Computed values

rhombohedral C₃H₁₂GaN (R3m, No. 160) | r2SCAN+D3(BJ) | conventional cell volume (hexagonal axes): 468.8 Å³ | number of atoms in the cell: 51
triclinic aluminum zirconium fluoride AlZrF₆ (P-1, No. 2) | r2SCAN | conventional cell volume (Z = 1): 108.3 Å³